First-principles data

According to DFT-r2SCAN, ZnGa6Al12 (space group R-3) has an unscreened Drude ħω_p of 6.65 eV, a lowest bare plasma energy over all polarisations of 6.40 eV, a lowest plasmon energy of 14.71 eV, a LSPR quality factor −ε′/ε″ (λ = 633 nm) of 1.6, a solar absorptance αs (opaque) of 12 % and a light transmittance τv of a 10 nm layer of 8 %. According to DFT-r2SCAN, monoclinic Sn₂NiSr₂ (space group C2/m, No. 12) has an Im ε_inter at ħω = 3 eV of 9.6 and an Im ε_inter at ħω = 5 eV of 6.2. At the DFT-r2SCAN level, Zr3Ga3Al (space group C2/m) shows an electronic DOS at the Fermi energy of 0.44 per eV per atom. According to r2SCAN+U, CuNi9O10 (space group P-1) has a bulk modulus K of 209 GPa.